Computed values

| Compound | Symmetry | Method | Result | expt. |
|---|---|---|---|---|
| Cu2CdSnTeSe3 | Cm | r2SCAN+rVV10 | G 20.9 GPa; modulus of elasticity 56.2 GPa; Poisson's ratio ν 0.34; ρ_calc 5.88 g/cm³; bulk modulus under hydrostatic loading 60.0 GPa; universal anisotropy factor AU 0.96 | - |
| Li2Mn2GeAs | P4mm | r²SCAN | G 26 GPa; modulus of elasticity 64 GPa | - |
| Zr4RhCu | Cmmm | r²SCAN | G 51.1 GPa; modulus of elasticity 136 GPa; Poisson's ratio ν 0.33; ρ_calc 7.62 g/cm³; bulk modulus under hydrostatic loading 129 GPa; universal anisotropy factor AU 0.33 | - |
| ScMg2In | P4/mmm | r²SCAN | G 29.0 GPa; modulus of elasticity 74.2 GPa; Poisson's ratio ν 0.28; ρ_calc 3.94 g/cm³; bulk modulus under hydrostatic loading 56.1 GPa; universal anisotropy factor AU 5.4 | - |
| MnPd9Sb2 | P4/mmm | r²SCAN | G 58.5 GPa; modulus of elasticity 157 GPa; Poisson's ratio ν 0.34; ρ_calc 11 g/cm³; bulk modulus under hydrostatic loading 162 GPa; universal anisotropy factor AU 0.24 | - |
| CsCr2OsO6 | Cmcm | r2SCAN+U | G 26 GPa; modulus of elasticity 69 GPa | - |
| CsInTe2 | I-42d | r²SCAN | G 7 GPa; modulus of elasticity 18 GPa | - |
| HgNb2O6 | Pbcn | r²SCAN | G 38 GPa; modulus of elasticity 103 GPa | - |
| ThAg2 | P6/mmm | r²SCAN | G 37.7 GPa; modulus of elasticity 99.3 GPa; Poisson's ratio ν 0.32; ρ_calc 10.8 g/cm³; bulk modulus under hydrostatic loading 88.0 GPa; universal anisotropy factor AU 0.17 | - |
| NbP2 (niobium diphosphide) | C2/m | r²SCAN | G 111 GPa; modulus of elasticity 271 GPa; Poisson's ratio ν 0.22; ρ_calc 5.33 g/cm³; bulk modulus under hydrostatic loading 159 GPa; universal anisotropy factor AU 0.27 | density = 5.392 g/cm³ (X-ray) |
| PbTaS2 | P6_3/mmc | r²SCAN | G 28.3 GPa; modulus of elasticity 75.7 GPa; Poisson's ratio ν 0.34; ρ_calc 8.56 g/cm³; bulk modulus under hydrostatic loading 77.7 GPa; universal anisotropy factor AU 9.4 | - |
| rock-salt praseodymium arsenide | - | r2SCAN+rVV10 | G 50.3 GPa; modulus of elasticity 123 GPa; Poisson's ratio ν 0.23; ρ_calc 6.42 g/cm³; bulk modulus under hydrostatic loading 75.6 GPa; universal anisotropy factor AU 0.80 | density = 6.606 g/cm³ (NaCl type) |
| Ti4AlSb | C2/m | r²SCAN | G 70.2 GPa; modulus of elasticity 177 GPa; Poisson's ratio ν 0.26; ρ_calc 5.43 g/cm³; bulk modulus under hydrostatic loading 123 GPa; universal anisotropy factor AU 0.67 | - |
| RbGaH2AsO4F3 | C2/c | r²SCAN | G 16.7 GPa; modulus of elasticity 42.3 GPa; Poisson's ratio ν 0.26; ρ_calc 3.66 g/cm³; bulk modulus under hydrostatic loading 28.4 GPa; universal anisotropy factor AU 2.5 | - |
| C13H8Br3CuN2O | Pc | r2SCAN+rVV10 | G 6.2 GPa; modulus of elasticity 16.4 GPa; Poisson's ratio ν 0.33; ρ_calc 2.53 g/cm³; bulk modulus under hydrostatic loading 15.1 GPa; universal anisotropy factor AU 1.8 | - |
| Na3PaS4 | Cmmm | r²SCAN | G 23.0 GPa; modulus of elasticity 57.5 GPa; Poisson's ratio ν 0.25; ρ_calc 3.88 g/cm³; bulk modulus under hydrostatic loading 37.5 GPa; universal anisotropy factor AU 0.26 | - |